Computed values

r2SCAN+rVV10 run on Tl4Ta2S11 [P-1] finished: total (electronic + ionic) dielectric constant = 13.9